Calculated properties

At the DFT (r2SCAN) level, Lu2YPd2 [No. 156] shows a volume of the conventional unit cell of 119.1 Å³ and a number of formula units Z of 1.

At the DFT (r2SCAN) level, CoNi3 [No. 59] shows a unit cell volume (8 atoms) of 84.59 Å³.

According to r2SCAN+rVV10, ZrInBi2 [No. 123] has a cell volume (Z = 1) of 104.3 Å³.

According to DFT (r2SCAN), CeVB4 [No. 191] has a cell volume of 59.04 Å³ and a number of formula units Z of 1.